{"compound": "ilmenite-type magnesium metatitanate", "method": "DFT-r2SCAN", "unit cell volume (hexagonal axes) [Å³]": 306.9, "number of atoms in the cell": 30, "volume per atom [Å³]": 10.23}